Simulation summary

Crystal, Symmetry, System, Functional, Remark, Result
PbTiO2, Pca21, -, r2SCAN+U+rVV10, -, E_form -2.4 eV atom⁻¹
C6H10Cl4N4Ni, P-1, -, HSE06+D3(BJ), doubtful, average electron effective mass 2.42 mₑ
BaCdO2, Pnma, -, DFT (r2SCAN), -, barium 5p occupation number per atom 5.9; Ba 5p-band center vs. VBM (occupied states) -11.07 eV; cadmium 4d occupation number per atom 9.9; Cd 4d-band center vs. VBM (occupied states) -7.01 eV; oxygen 2p occupation number per atom 5.4; O 2p-band center vs. VBM (occupied states) -1.61 eV
Al2RhBr8, C2/m, -, r2SCAN+rVV10 shifted to the HSE06 gap, -, refractive index extrapolated to infinite wavelength 1.91; high-frequency dielectric constant 3.66; refractive index at 589 nm 1.98; birefringence Δn at long wavelengths 0.100; Δn at 589 nm 0.117; threshold energy for direct absorption of 1 per micrometer 2.83 eV
SrEuBr2F2, P4mm, -, r2SCAN+rVV10, -, size of the Eu NMR quadrupolar coupling C_Q 109 MHz; position of the highest-frequency peak in the europium NQR spectrum 32.6 MHz; principal EFG component V_zz at the F site 0.49 ×10²¹ V/m²; asymmetry parameter η of the F EFG tensor 0.19
SnTeSe4, C2/m, -, mTASK, -, hole conductivity effective mass (directional harmonic mean) 0.482 mₑ
PdTe2, P-3m1, "Sb substituting for Pd, 1 in 9", DFT (r2SCAN), doubtful, substitution energy E_sub 1.2 eV
Sr3MgPd8, R3m, -, DFT (r2SCAN), -, "ħω_p (intraband, unscreened) 3.28 eV; lowest unscreened intraband plasma energy over electric-field directions 3.20 eV; position of the lowest plasmon resonance 8.52 eV; Q_LSP (−ε′/ε″) at 633 nm 0.37; solar absorptance of an opaque sample 42 %; fraction of daylight transmitted by a 10-nm-thick film 31 %"
CaBiRuO6, P-31c, at 300 K, DFT (r2SCAN), -, median free path ℓ of the phonons that carry heat 38 nm; median heat-carrier speed 2.5 km/s; thermal-conductivity-weighted median phonon lifetime 15 ps
SrCaZnSbAs, Cmc21, -, r2SCAN+rVV10, -, zinc 3d occupation number per atom 10; Zn 3d-band center vs. VBM (occupied states) -7.36 eV; antimony 5s occupation number per atom 1.8; Sb 5s-band center vs. VBM (occupied states) -9.05 eV; antimony 5p occupation number per atom 4.8; Sb 5p-band center vs. VBM (occupied states) -1.93 eV
Al4BAs4Sb, R3m, -, DFT (PBEsol), -, volume 22 Å³/atom
P6/mmm ThNi2(10-10)/Cmcm Pd3S(001) stack, -, -, r2SCAN+rVV10, -, work of separation 3.87 J/m²; minimum atom–atom distance between film and substrate 2.16 angstrom; work function difference (ThNi2 minus Pd3S) -0.02 eV